Calculated properties

In5Al3P4Sb4 in R3m, no. 160 by HSE -> cell volume (hexagonal axes) 1345 Å³, number of formula units Z 3
SnSiO4 in C222_1, no. 20 by MACE-MPA-0 (machine-learned potential) -> volume of the unit cell 430.3 Å³, number of formula units Z 4
Y4N2Te3 in Pnma, no. 62 by r²SCAN -> unit cell volume 920.9 Å³, number of atoms in the cell 36
Lu2CI2 in Ibam, no. 72 by r²SCAN+rVV10 -> cell volume (Z = 4) 605.0 Å³
Sc5Bi3SbTe in Cm, no. 8 by MACE-MPA-0 (machine-learned potential) -> conventional cell volume (20 atoms) 533.3 Å³
AlN in F-43m by MS2 -> unit cell volume 83.92 Å³, number of atoms in the cell 8
Zn4Se3S in P-43m, no. 215 by PET-MAD-S 1.6 (machine-learned potential) -> conventional cell volume 175.4 Å³, number of formula units Z 1
Hf5ZrN3 in C2/m by r²SCAN -> volume of the unit cell (Z = 4) 557.6 Å³